At the r²SCAN level, SnKAs (Pmn21) shows a volume of the conventional unit cell (Z = 2) of 193.1 Å³.
At the r2SCAN+rVV10 level, KSbCl6 (Fm-3m) shows a volume of the conventional unit cell of 1305 Å³, a number of atoms in the cell of 32 and a volume per atom of 40.77 Å³.
At the HSE06 level, LiScRhSb (F-43m) shows a volume of the conventional unit cell (16 atoms) of 260.0 Å³.
At the HSE06 level, Au2MgSc (P4/mmm) shows a volume of the conventional unit cell (4 atoms) of 75.19 Å³.
At the PBEsol level, cubic perovskite TiBaO3 shows a volume of the conventional unit cell (Z = 1) of 62.70 Å³.
According to r2SCAN+rVV10, Sr4SbAsN (Cmcm) has a volume of the conventional unit cell of 822.6 Å³ and a number of formula units Z of 4.
According to PET-OMAD-S (machine-learned potential), Ga5In2P3As4 (R3m) has a volume of the conventional unit cell (hexagonal axes, 42 atoms) of 970.2 Å³ and a volume per atom of 23.10 Å³.
According to HSE06, Ni5Al6 (Immm) has a volume of the conventional unit cell of 275.5 Å³ and a number of formula units Z of 2.